Compound	Space group	Theory	Remark	Result	observed
Na₃O₂₄Rh₅Sm₅Ta₃	P2₁/m	r2SCAN, of the electrons alone, at long wavelengths	-	refractive index 2.635; birefringence 0.046	-
wurtzite aluminum nitride	-	r2SCAN0	of the electrons alone, at long wavelengths	refractive index 1.99; birefringence 0.0410	refractive index = 2.1 (infrared)
Ca4Al6O13	I-43m	r²SCAN	-	refractive index 1.612	-
orthorhombic thulium orthoferrite	-	B3LYP	of the electrons alone, at long wavelengths	refractive index 2.29; birefringence 0.0668	-